{"compound": "intermetallic Hf₃Zn", "space_group": "Pm3̄m, no. 221", "method": "r2SCAN meta-GGA", "5d-projected local density of states at the Fermi level per eV per hafnium atom": 0.67, "3d-projected local density of states at the Fermi level per eV per zinc atom": 0.012}
{"compound": "intermetallic MnRh₄Ir", "space_group": "Cmmm, no. 65", "method": "r2SCAN meta-GGA", "3d-projected local density of states at the Fermi level per eV per manganese atom": 0.47, "4d-projected local density of states at the Fermi level per eV per rhodium atom": 0.99, "5d-projected local density of states at the Fermi level per eV per iridium atom": 0.85}
{"compound": "sodium neptunium tin telluride (Na₃NpSn₂Te₆)", "space_group": "C2/m, no. 12", "method": "r2SCAN+rVV10", "6d-projected local density of states at the Fermi level per eV per neptunium atom": 0.18, "5f-projected local density of states at the Fermi level per eV per neptunium atom": 0.55, "5s-projected local density of states at the Fermi level per eV per tin atom": 0.41, "5p-projected local density of states at the Fermi level per eV per tin atom": 0.035, "5s-projected local density of states at the Fermi level per eV per tellurium atom": 0.005, "5p-projected local density of states at the Fermi level per eV per tellurium atom": 0.36}
{"compound": "intermetallic Y₃Ni₃Ga₈", "space_group": "Cm, no. 8", "method": "r2SCAN meta-GGA", "4d-projected local density of states at the Fermi level per eV per yttrium atom": 0.58, "3d-projected local density of states at the Fermi level per eV per nickel atom": 0.52, "4s-projected local density of states at the Fermi level per eV per gallium atom": 0.047, "4p-projected local density of states at the Fermi level per eV per gallium atom": 0.26}
{"compound": "Sr2Pd3ZnGe4", "space_group": "P-4m2", "method": "r2SCAN meta-GGA", "4d-projected local density of states at the Fermi level per eV per strontium atom": 0.40, "4d-projected local density of states at the Fermi level per eV per palladium atom": 0.29, "3d-projected local density of states at the Fermi level per eV per zinc atom": 0.017, "4s-projected local density of states at the Fermi level per eV per germanium atom": 0.061, "4p-projected local density of states at the Fermi level per eV per germanium atom": 0.54}
{"compound": "intermetallic Zr₂CrIn", "space_group": "P4/mmm, no. 123", "method": "r2SCAN meta-GGA", "4d-projected local density of states at the Fermi level per eV per zirconium atom": 0.63, "3d-projected local density of states at the Fermi level per eV per chromium atom": 1.38, "5s-projected local density of states at the Fermi level per eV per indium atom": 0.012, "5p-projected local density of states at the Fermi level per eV per indium atom": 0.18}
{"compound": "C₂₀H₂₀AsF₆O₄S₈", "space_group": "P1̄, no. 2", "method": "r2SCAN+rVV10", "2p-projected local density of states at the Fermi level per eV per carbon atom": 0.066, "1s-projected local density of states at the Fermi level per eV per hydrogen atom": 0.001, "4s-projected local density of states at the Fermi level per eV per arsenic atom": 0.00, "4p-projected local density of states at the Fermi level per eV per arsenic atom": 0.00, "2p-projected local density of states at the Fermi level per eV per oxygen atom": 0.047, "3p-projected local density of states at the Fermi level per eV per sulfur atom": 0.24}
{"compound": "intermetallic Mg₇Zn₂", "space_group": "P3̄m1, no. 164", "method": "r2SCAN meta-GGA", "3d-projected local density of states at the Fermi level per eV per zinc atom": 0.005}
{"compound": "Ba₆N₃Se", "space_group": "P2₁/m, no. 11", "method": "r2SCAN+rVV10", "5d-projected local density of states at the Fermi level per eV per barium atom": 0.079, "2p-projected local density of states at the Fermi level per eV per nitrogen atom": 0.052, "4p-projected local density of states at the Fermi level per eV per selenium atom": 0.005}
{"compound": "Pt6CdSn", "space_group": "P4/mmm", "method": "r2SCAN meta-GGA", "5d-projected local density of states at the Fermi level per eV per platinum atom": 0.87, "4d-projected local density of states at the Fermi level per eV per cadmium atom": 0.012, "5s-projected local density of states at the Fermi level per eV per tin atom": 0.078, "5p-projected local density of states at the Fermi level per eV per tin atom": 0.11}
{"compound": "lanthanum rhodium boride (LaRh₂B)", "space_group": "P6₂22, no. 180", "method": "r2SCAN meta-GGA", "5d-projected local density of states at the Fermi level per eV per lanthanum atom": 0.38, "4f-projected local density of states at the Fermi level per eV per lanthanum atom": 0.046, "4d-projected local density of states at the Fermi level per eV per rhodium atom": 0.36, "2p-projected local density of states at the Fermi level per eV per boron atom": 0.36}
{"compound": "intermetallic Ba₂Ag₄GaSn₃", "space_group": "P4̄m2, no. 115", "method": "r2SCAN meta-GGA", "5d-projected local density of states at the Fermi level per eV per barium atom": 0.55, "4d-projected local density of states at the Fermi level per eV per silver atom": 0.080, "4s-projected local density of states at the Fermi level per eV per gallium atom": 0.10, "4p-projected local density of states at the Fermi level per eV per gallium atom": 0.61, "5s-projected local density of states at the Fermi level per eV per tin atom": 0.038, "5p-projected local density of states at the Fermi level per eV per tin atom": 0.70}
{"compound": "intermetallic SrMgAu₂Al₂", "space_group": "P3̄m1, no. 164", "method": "r2SCAN meta-GGA", "4d-projected local density of states at the Fermi level per eV per strontium atom": 0.37, "5d-projected local density of states at the Fermi level per eV per gold atom": 0.059, "3p-projected local density of states at the Fermi level per eV per aluminum atom": 0.46}
{"compound": "copper palladium selenide (CuPd₃Se₆)", "space_group": "R3, no. 146", "method": "r2SCAN meta-GGA", "3d-projected local density of states at the Fermi level per eV per copper atom": 0.29, "4d-projected local density of states at the Fermi level per eV per palladium atom": 0.38, "4p-projected local density of states at the Fermi level per eV per selenium atom": 0.51}
{"compound": "lanthanum tin nitride (La₅Sn₂N₂)", "space_group": "P4/mmm, no. 123", "method": "r2SCAN+rVV10", "5d-projected local density of states at the Fermi level per eV per lanthanum atom": 0.46, "4f-projected local density of states at the Fermi level per eV per lanthanum atom": 0.042, "5s-projected local density of states at the Fermi level per eV per tin atom": 0.006, "5p-projected local density of states at the Fermi level per eV per tin atom": 0.17, "2p-projected local density of states at the Fermi level per eV per nitrogen atom": 0.020}
{"compound": "intermetallic LaCu₂Al₁₀", "space_group": "Fmmm, no. 69", "method": "r2SCAN meta-GGA", "5d-projected local density of states at the Fermi level per eV per lanthanum atom": 0.63, "4f-projected local density of states at the Fermi level per eV per lanthanum atom": 0.19, "3d-projected local density of states at the Fermi level per eV per copper atom": 0.097, "3p-projected local density of states at the Fermi level per eV per aluminum atom": 0.27}